Computed values

At the DFT (r2SCAN) level, WRh$_2$Zn (space group P4/mmm, tetragonal) shows an elastic tensor component C$_{11}$ of 446 GPa, an elastic tensor component C$_{12}$ of 126 GPa, an elastic tensor component C$_{13}$ of 183 GPa, an elastic tensor component C$_{33}$ of 308 GPa, an elastic tensor component C$_{44}$ of 151 GPa and an elastic tensor component C$_{66}$ of 92.5 GPa.
At the r2SCAN+U level, Ni$_2$V$_3$W(PO$_4$)$_6$ (space group P1, triclinic) shows an elastic tensor component C$_{11}$ of 213 GPa, an elastic tensor component C$_{12}$ of 104 GPa, an elastic tensor component C$_{13}$ of 111 GPa, an elastic tensor component C$_{22}$ of 225 GPa, an elastic tensor component C$_{23}$ of 117 GPa and an elastic tensor component C$_{33}$ of 226 GPa.
At the r2SCAN+U level, MgMnF$_4$ (space group P2$_1$/c, monoclinic) shows an elastic tensor component C$_{46}$ of -20.8 GPa.
At the DFT (r2SCAN) level, In$_2$Ga$_3$Bi (space group C2/m, monoclinic) (remark: elastically unstable) shows an elastic tensor component C$_{11}$ of 58.1 GPa, an elastic tensor component C$_{12}$ of 27.3 GPa, an elastic tensor component C$_{13}$ of 31.3 GPa, an elastic tensor component C$_{22}$ of 64.1 GPa, an elastic tensor component C$_{23}$ of 28.7 GPa and an elastic tensor component C$_{33}$ of 60.4 GPa.
According to r2SCAN+rVV10, IrPCl$_2$ (space group P3m1, trigonal) has an elastic tensor component C$_{11}$ of 138 GPa, an elastic tensor component C$_{12}$ of 46.2 GPa, an elastic tensor component C$_{13}$ of 15.2 GPa, an elastic tensor component C$_{33}$ of 45.9 GPa, an elastic tensor component C$_{44}$ of 7.4 GPa and an elastic tensor component C$_{14}$ of -3.5 GPa.
According to r2SCAN+rVV10, Ba$_3$In$_4$Bi$_4$ (space group Immm, orthorhombic) has an elastic tensor component C$_{44}$ of 5.7 GPa, an elastic tensor component C$_{55}$ of 11.5 GPa and an elastic tensor component C$_{66}$ of 19.3 GPa.
According to r2SCAN+rVV10, Sr$_2$SiSe$_2$S$_2$ (space group P2$_1$/m, monoclinic) has an elastic tensor component C$_{11}$ of 72.2 GPa, an elastic tensor component C$_{12}$ of 22.5 GPa, an elastic tensor component C$_{13}$ of 29.5 GPa, an elastic tensor component C$_{22}$ of 75.4 GPa, an elastic tensor component C$_{23}$ of 20.7 GPa and an elastic tensor component C$_{33}$ of 71.6 GPa.
At the DFT (r2SCAN) level, RuRh$_4$Al$_5$ (space group P4/mmm, tetragonal) shows an elastic tensor component C$_{11}$ of 375 GPa, an elastic tensor component C$_{12}$ of 140 GPa, an elastic tensor component C$_{13}$ of 132 GPa, an elastic tensor component C$_{33}$ of 389 GPa, an elastic tensor component C$_{44}$ of 122 GPa and an elastic tensor component C$_{66}$ of 128 GPa.
At the r2SCAN+rVV10 level, SeF (space group P1, triclinic) shows an elastic tensor component C$_{24}$ of -1.2 GPa, an elastic tensor component C$_{25}$ of 2.2 GPa, an elastic tensor component C$_{26}$ of -0.3 GPa, an elastic tensor component C$_{34}$ of -3.5 GPa, an elastic tensor component C$_{35}$ of -1.2 GPa and an elastic tensor component C$_{36}$ of 0.1 GPa.
At the DFT (r2SCAN) level, SrAgO$_2$ (space group P4/mmm, tetragonal) shows an elastic tensor component C$_{11}$ of 277 GPa, an elastic tensor component C$_{12}$ of 114 GPa, an elastic tensor component C$_{13}$ of 28.6 GPa, an elastic tensor component C$_{33}$ of 141 GPa, an elastic tensor component C$_{44}$ of 27.3 GPa and an elastic tensor component C$_{66}$ of 77.0 GPa.
According to DFT (r2SCAN), Ca$_2$MgRuO$_6$ (space group P2$_1$/c, monoclinic) has an elastic tensor component C$_{11}$ of 236 GPa, an elastic tensor component C$_{12}$ of 105 GPa, an elastic tensor component C$_{13}$ of 101 GPa, an elastic tensor component C$_{22}$ of 236 GPa, an elastic tensor component C$_{23}$ of 101 GPa and an elastic tensor component C$_{33}$ of 250 GPa.
At the DFT (r2SCAN) level, CoRu3As8 (space group P2/m) shows an elastic tensor component C$_{46}$ of -4.1 GPa.
At the r2SCAN+rVV10 level, C$_{10}$H$_{12}$O$_4$ (space group P$\bar{1}$, triclinic) shows an elastic tensor component C$_{11}$ of 30.4 GPa, an elastic tensor component C$_{12}$ of 6.1 GPa, an elastic tensor component C$_{13}$ of 22.0 GPa, an elastic tensor component C$_{22}$ of 18.0 GPa, an elastic tensor component C$_{23}$ of 5.1 GPa and an elastic tensor component C$_{33}$ of 30.7 GPa.
At the DFT (r2SCAN) level, ZnSeO$_3$ (space group P2$_1$/c, monoclinic) shows an elastic tensor component C$_{11}$ of 83.8 GPa, an elastic tensor component C$_{12}$ of 40.1 GPa, an elastic tensor component C$_{13}$ of 45.0 GPa, an elastic tensor component C$_{22}$ of 65.8 GPa, an elastic tensor component C$_{23}$ of 37.2 GPa and an elastic tensor component C$_{33}$ of 90.3 GPa.
At the r2SCAN+rVV10 level, Ba$_3$Zn$_2$As$_2$P$_2$ (space group C2/m, monoclinic) shows an elastic tensor component C$_{11}$ of 98.3 GPa, an elastic tensor component C$_{12}$ of 28.7 GPa, an elastic tensor component C$_{13}$ of 22.2 GPa, an elastic tensor component C$_{22}$ of 78.2 GPa, an elastic tensor component C$_{23}$ of 37.7 GPa and an elastic tensor component C$_{33}$ of 87.3 GPa.
At the DFT (r2SCAN) level, V$_2$W$_3$Cr$_4$ (space group P$\bar{3}$m1, trigonal) shows an elastic tensor component C$_{11}$ of 336 GPa, an elastic tensor component C$_{12}$ of 103 GPa, an elastic tensor component C$_{13}$ of 136 GPa, an elastic tensor component C$_{33}$ of 289 GPa, an elastic tensor component C$_{44}$ of 130 GPa and an elastic tensor component C$_{14}$ of -28.3 GPa.